Calculated properties

LDA+U predicts that CuYOTe (P4/nmm) has a unit cell volume (Z = 2) of 140.2 Å³.

DFT (r2SCAN) predicts that ZnCuSr6 (Amm2) has a volume of the unit cell of 735.0 Å³ and a number of atoms in the cell of 16.

SevenNet-0+D3(BJ) (machine-learned potential) gives Ga4InAlAs6 (Cm) a cell volume V (24 atoms) of 569.4 Å³.

DFT (r2SCAN) predicts that Sm2Sr21O24 (P2/m) has a unit cell volume (Z = 1) of 814.0 Å³.

AM05 predicts that NiAs-type BiPt has a unit cell volume of 90.27 Å³ and a number of formula units Z of 2.

GAM gives ZrV4W (F-43m) a volume of the unit cell (24 atoms) of 369.5 Å³ and a volume per atom of 15.40 Å³.

PET-OMAD-S (machine-learned potential) gives HgZn5S4Se2 (Cm) a unit-cell volume of 507.0 Å³, a number of atoms in the cell of 24 and a volume per atom of 21.12 Å³.

DFT (r2SCAN) predicts that HgBeGe2P4 (Aem2) has a unit cell volume (32 atoms) of 636.1 Å³ and a volume per atom of 19.88 Å³.

hybrid DFT (HSE06) gives GaAl4NPAs3 (Cm) a volume of the conventional unit cell (20 atoms) of 389.6 Å³ and a volume per atom of 19.48 Å³.

SevenNet-0 (machine-learned potential) gives Mn6RuPtN2 (P4/mmm) a unit cell volume of 114.8 Å³, a number of atoms in the cell of 10 and a volume per atom of 11.48 Å³.

r2SCAN+rVV10 predicts that Cs5As2Br2 (Cmce) has a volume of the unit cell (Z = 4) of 1535 Å³.

DFT (r2SCAN) gives B32 AlLi a volume of the conventional unit cell (16 atoms) of 255.2 Å³.

PET-MAD-S 1.6 (machine-learned potential) gives AlTi6SiC4 (P-6m2) a unit cell volume of 149.0 Å³ and a number of formula units Z of 1.

DFT (r2SCAN) gives MgPt2Ga2 (Pmmn) a unit-cell volume (10 atoms) of 167.1 Å³.

rev-vdW-DF2 gives β-GaSe (P6_3/mmc) a volume of the conventional unit cell of 200.2 Å³ and a number of formula units Z of 4.

rev-vdW-DF2 predicts that SnBiSbS4 (R3m) has a volume of the conventional unit cell (hexagonal axes, Z = 3) of 530.0 Å³.

MACE-MPA-0 (machine-learned potential) gives Al2AuNb (P4/mmm) a unit cell volume (4 atoms) of 65.27 Å³.

MACE-MPA-0 (machine-learned potential) gives V3Se4 (P-1) a cell volume V of 128.8 Å³ and a number of formula units Z of 1.

DFT (r2SCAN) gives NiMnSi (P6_3/mmc) (remark: doubtful) a unit-cell volume (6 atoms) of 71.98 Å³.

optB88-vdW predicts that VTaSi2As2 (P4mm) has a cell volume (6 atoms) of 94.09 Å³ and a volume per atom of 15.68 Å³.

DFT (r2SCAN) predicts that anti-K2NiF4-type Ba4Sb2O has a conventional cell volume (14 atoms) of 511.2 Å³.

DFT (r2SCAN) predicts that Na5SiP3 (P2_1/c) has a cell volume (Z = 4) of 750.6 Å³ and a volume per atom of 20.85 Å³.

rVV10 predicts that TeSe2 (C2/m) has a cell volume V (Z = 2) of 171.5 Å³.

DFT (r2SCAN) predicts that VAs2 (I4/mmm) has a volume of the conventional unit cell of 91.39 Å³, a number of atoms in the cell of 6 and a volume per atom of 15.23 Å³.

DFT (r2SCAN) gives Ho2S3O12 (Pbcn) a volume of the unit cell of 1091 Å³, a number of atoms in the cell of 68 and a volume per atom of 16.05 Å³.

DFT-PBEsol gives In4AlAs2P2Sb (C2) a unit cell volume of 537.2 Å³, a number of formula units Z of 2 and a volume per atom of 26.86 Å³.

r2SCAN+rVV10 gives Pt2NaSe3 (R-3m) a conventional cell volume (hexagonal axes, Z = 6) of 808.6 Å³.

PET-OMAD-S+D3(BJ) (machine-learned potential) gives monoclinic InSe a cell volume V of 190.1 Å³ and a number of formula units Z of 4.

DFT-PBEsol gives Ru2PAs (Pmn21) a unit-cell volume (8 atoms) of 112.2 Å³.

r2SCAN+rVV10 predicts that CoTeSeCl (C2/m) has a volume of the conventional unit cell of 348.8 Å³ and a number of formula units Z of 4.

PET-OMAD-S (machine-learned potential) gives InSi5 (P4/mmm) a unit cell volume (6 atoms) of 98.76 Å³.

DFT-PBEsol predicts that Ti2ZrHfO8 (P422) has a unit cell volume (12 atoms) of 124.2 Å³.